{"compound": "NbWSi2C4", "space_group": "P3m1", "method": "PET-OMAD-S (machine-learned potential)", "unit-cell volume [Å³]": 94.41, "number of formula units Z": 1}
{"compound": "delafossite CuFeO2", "method": "LAK", "unit-cell volume (hexagonal axes, Z = 3) [Å³]": 141.6}
{"compound": "HgZn3STe3", "space_group": "Amm2", "method": "r2SCAN+rVV10", "unit-cell volume [Å³]": 437.6, "number of formula units Z": 2, "volume per atom [Å³]": 27.35}
{"compound": "NbRh2Al3", "space_group": "P4/mmm", "method": "r2SCAN+rVV10+SOC", "unit-cell volume [Å³]": 85.59, "number of atoms in the cell": 6}